Calculated properties

Crystal; Symmetry; Theory; Lowest q = 0 optical phonon frequency ν_opt (minus sign if imaginary) [cm^-1]
NbTa8; I4/mmm, no. 139; PET-OMat-S (machine-learned potential); 73.48